Computed values

At the r2SCAN+rVV10 level, AuSnBO₄ [P1] shows a net magnetic moment of 0.00 μB/formula unit.
According to DFT (r2SCAN), Ni₂Pt [Immm] has a total magnetic moment per formula unit of 2.02 μB.